Simulation summary

r2SCAN meta-GGA run on CF2O3Pb2 (Pbcn) finished: bulk over shear modulus = 2.67, longitudinal sound speed = 3.38 km/s, transverse sound speed = 1.69 km/s, mean sound speed = 1.90 km/s, Debye temperature = 232 K, minimum lattice thermal conductivity = 0.64 W/(m K)
r2SCAN meta-GGA run on B2MnV (Amm2) (remark: metallic, and in good metals electrons carry most of the heat) finished: bulk over shear modulus = 1.11, longitudinal sound speed = 9.19 km/s, transverse sound speed = 5.88 km/s, mean sound speed = 6.46 km/s, Debye temperature = 932 K, minimum lattice thermal conductivity = 2.7 W/(m K)
r2SCAN+rVV10 run on C12H22Co5O14 (P-1) finished: bulk over shear modulus = 2.24, longitudinal sound speed = 4.37 km/s, transverse sound speed = 2.31 km/s, mean sound speed = 2.59 km/s, Debye temperature = 373 K, minimum lattice thermal conductivity = 1.2 W/(m K)
r2SCAN meta-GGA run on AgBa8Mg2 (C2/m) finished: bulk over shear modulus = 1.88, longitudinal sound speed = 2.31 km/s, transverse sound speed = 1.29 km/s, mean sound speed = 1.43 km/s, Debye temperature = 116 K, minimum lattice thermal conductivity = 0.20 W/(m K)
r2SCAN meta-GGA run on AuGa2MnRh4 (P4/mmm) (remark: metallic, and in good metals electrons carry most of the heat) finished: bulk over shear modulus = 2.88, longitudinal sound speed = 5.01 km/s, transverse sound speed = 2.44 km/s, mean sound speed = 2.74 km/s, Debye temperature = 336 K, minimum lattice thermal conductivity = 0.94 W/(m K)
r2SCAN+rVV10 run on Au2BiSr2 (Cmmm) (remark: metallic, and in good metals electrons carry most of the heat) finished: bulk over shear modulus = 2.15, longitudinal sound speed = 2.95 km/s, transverse sound speed = 1.58 km/s, mean sound speed = 1.76 km/s, Debye temperature = 173 K, minimum lattice thermal conductivity = 0.37 W/(m K)
r2SCAN meta-GGA run on Ag3As2O8 (P21/c) finished: bulk over shear modulus = 2.99, longitudinal sound speed = 4.35 km/s, transverse sound speed = 2.09 km/s, mean sound speed = 2.35 km/s, Debye temperature = 293 K, minimum lattice thermal conductivity = 0.83 W/(m K)
r2SCAN meta-GGA run on Sr2Ag3ZnSn4 (P-4m2) (remark: metallic, and in good metals electrons carry most of the heat) finished: bulk over shear modulus = 3.36, longitudinal sound speed = 3.40 km/s, transverse sound speed = 1.57 km/s, mean sound speed = 1.77 km/s, Debye temperature = 180 K, minimum lattice thermal conductivity = 0.42 W/(m K)
r2SCAN+rVV10 run on AgInSe3Zr (P21/m) finished: bulk over shear modulus = 2.14, longitudinal sound speed = 3.19 km/s, transverse sound speed = 1.71 km/s, mean sound speed = 1.91 km/s, Debye temperature = 195 K, minimum lattice thermal conductivity = 0.43 W/(m K)
r2SCAN meta-GGA run on FePt8 (I4/mmm) (remark: metallic, and in good metals electrons carry most of the heat) finished: bulk over shear modulus = 3.01, longitudinal sound speed = 4.36 km/s, transverse sound speed = 2.09 km/s, mean sound speed = 2.35 km/s, Debye temperature = 284 K, minimum lattice thermal conductivity = 0.78 W/(m K)
r2SCAN meta-GGA run on PtTi (Pnma) (remark: metallic, and in good metals electrons carry most of the heat) finished: bulk over shear modulus = 3.09, longitudinal sound speed = 4.62 km/s, transverse sound speed = 2.20 km/s, mean sound speed = 2.47 km/s, Debye temperature = 291 K, minimum lattice thermal conductivity = 0.79 W/(m K)
r2SCAN meta-GGA run on CuSe3SnY (P21/m) finished: bulk over shear modulus = 1.94, longitudinal sound speed = 3.35 km/s, transverse sound speed = 1.85 km/s, mean sound speed = 2.06 km/s, Debye temperature = 211 K, minimum lattice thermal conductivity = 0.46 W/(m K)
r2SCAN meta-GGA run on Heusler Au2InTm (remark: metallic, and in good metals electrons carry most of the heat) finished: bulk over shear modulus = 4.40, longitudinal sound speed = 3.19 km/s, transverse sound speed = 1.33 km/s, mean sound speed = 1.51 km/s, Debye temperature = 164 K, minimum lattice thermal conductivity = 0.44 W/(m K)
r2SCAN+rVV10 run on BaIn2Te4 (Cccm) finished: bulk over shear modulus = 1.66, longitudinal sound speed = 2.79 km/s, transverse sound speed = 1.61 km/s, mean sound speed = 1.79 km/s, Debye temperature = 159 K, minimum lattice thermal conductivity = 0.30 W/(m K)
r2SCAN meta-GGA run on Sc3CuGe3 (C2/m) (remark: metallic, and in good metals electrons carry most of the heat) finished: bulk over shear modulus = 1.58, longitudinal sound speed = 5.85 km/s, transverse sound speed = 3.42 km/s, mean sound speed = 3.80 km/s, Debye temperature = 432 K, minimum lattice thermal conductivity = 1.0 W/(m K)
r2SCAN meta-GGA run on B2Co5Mg2Si (P4/mbm) (remark: metallic, and in good metals electrons carry most of the heat) finished: bulk over shear modulus = 1.57, longitudinal sound speed = 7.75 km/s, transverse sound speed = 4.55 km/s, mean sound speed = 5.04 km/s, Debye temperature = 693 K, minimum lattice thermal conductivity = 2.0 W/(m K)
r2SCAN meta-GGA run on Mn2FeAl (Imm2) (remark: metallic, and in good metals electrons carry most of the heat) finished: bulk over shear modulus = 1.35, longitudinal sound speed = 5.80 km/s, transverse sound speed = 3.54 km/s, mean sound speed = 3.91 km/s, minimum lattice thermal conductivity = 1.3 W/(m K)
r2SCAN+U run on Mn3O8Te (Cmc21) finished: bulk over shear modulus = 1.87, longitudinal sound speed = 6.42 km/s, transverse sound speed = 3.59 km/s, mean sound speed = 4.00 km/s, Debye temperature = 527 K, minimum lattice thermal conductivity = 1.5 W/(m K)
r2SCAN meta-GGA run on AlCu2LaSi (P4/nmm) (remark: metallic, and in good metals electrons carry most of the heat) finished: bulk over shear modulus = 1.61, longitudinal sound speed = 5.59 km/s, transverse sound speed = 3.26 km/s, mean sound speed = 3.61 km/s, Debye temperature = 412 K, minimum lattice thermal conductivity = 0.99 W/(m K)
r2SCAN+U run on CrO6V2 (Pc) finished: bulk over shear modulus = 2.27, longitudinal sound speed = 7.68 km/s, transverse sound speed = 4.05 km/s, mean sound speed = 4.53 km/s, Debye temperature = 627 K, minimum lattice thermal conductivity = 1.9 W/(m K)
r2SCAN meta-GGA run on In4RuSc5 (P4/mmm) (remark: metallic, and in good metals electrons carry most of the heat) finished: bulk over shear modulus = 2.52, longitudinal sound speed = 4.45 km/s, transverse sound speed = 2.27 km/s, mean sound speed = 2.54 km/s, Debye temperature = 273 K, minimum lattice thermal conductivity = 0.65 W/(m K)
r2SCAN meta-GGA run on MgVN2 (P2/c) finished: bulk over shear modulus = 1.28, longitudinal sound speed = 9.30 km/s, transverse sound speed = 5.75 km/s, mean sound speed = 6.35 km/s, Debye temperature = 896 K, minimum lattice thermal conductivity = 2.6 W/(m K)
r2SCAN+rVV10 run on Bi2Rb2SSc2 (I4/mmm) (remark: metallic, and in good metals electrons carry most of the heat) finished: bulk over shear modulus = 1.72, longitudinal sound speed = 3.25 km/s, transverse sound speed = 1.86 km/s, mean sound speed = 2.07 km/s, Debye temperature = 193 K, minimum lattice thermal conductivity = 0.38 W/(m K)
r2SCAN meta-GGA run on Y6SnP3S2 (C2/m) (remark: metallic, and in good metals electrons carry most of the heat) finished: bulk over shear modulus = 1.56, longitudinal sound speed = 5.67 km/s, transverse sound speed = 3.33 km/s, mean sound speed = 3.69 km/s, Debye temperature = 384 K, minimum lattice thermal conductivity = 0.84 W/(m K)
r2SCAN meta-GGA run on Pd9PtZn2 (P4/mmm) (remark: metallic, and in good metals electrons carry most of the heat) finished: bulk over shear modulus = 3.66, longitudinal sound speed = 4.54 km/s, transverse sound speed = 2.03 km/s, mean sound speed = 2.29 km/s, Debye temperature = 279 K, minimum lattice thermal conductivity = 0.80 W/(m K)
r2SCAN meta-GGA run on AlTi5Zn2 (I4/mmm) (remark: metallic, and in good metals electrons carry most of the heat) finished: bulk over shear modulus = 1.72, longitudinal sound speed = 6.27 km/s, transverse sound speed = 3.59 km/s, mean sound speed = 3.99 km/s, Debye temperature = 471 K, minimum lattice thermal conductivity = 1.2 W/(m K)
r2SCAN meta-GGA run on N14P8Sr (Cmcm) finished: bulk over shear modulus = 1.72, longitudinal sound speed = 8.53 km/s, transverse sound speed = 4.88 km/s, mean sound speed = 5.42 km/s, Debye temperature = 710 K, minimum lattice thermal conductivity = 2.0 W/(m K)
r2SCAN meta-GGA run on pyrochlore yttrium hafnate (Fd-3m) finished: bulk over shear modulus = 1.77, longitudinal sound speed = 6.52 km/s, transverse sound speed = 3.70 km/s, mean sound speed = 4.12 km/s, Debye temperature = 521 K, minimum lattice thermal conductivity = 1.4 W/(m K)
r2SCAN meta-GGA run on Ba2Pd6GaSn (C2/m) (remark: metallic, and in good metals electrons carry most of the heat) finished: bulk over shear modulus = 2.80, longitudinal sound speed = 3.68 km/s, transverse sound speed = 1.81 km/s, mean sound speed = 2.03 km/s, Debye temperature = 213 K, minimum lattice thermal conductivity = 0.50 W/(m K)
r2SCAN+U run on Mn2O6ScTa (P21/c) finished: bulk over shear modulus = 2.04, longitudinal sound speed = 6.86 km/s, transverse sound speed = 3.73 km/s, mean sound speed = 4.16 km/s, Debye temperature = 553 K, minimum lattice thermal conductivity = 1.6 W/(m K)
r2SCAN+U run on CrMgO6Y2 (P-1) finished: bulk over shear modulus = 2.09, longitudinal sound speed = 7.16 km/s, transverse sound speed = 3.87 km/s, mean sound speed = 4.32 km/s, Debye temperature = 578 K, minimum lattice thermal conductivity = 1.7 W/(m K)
r2SCAN meta-GGA run on P2Pd7Te2Zn (I4/mmm) (remark: metallic, and in good metals electrons carry most of the heat) finished: bulk over shear modulus = 2.95, longitudinal sound speed = 4.51 km/s, transverse sound speed = 2.18 km/s, mean sound speed = 2.45 km/s, Debye temperature = 278 K, minimum lattice thermal conductivity = 0.72 W/(m K)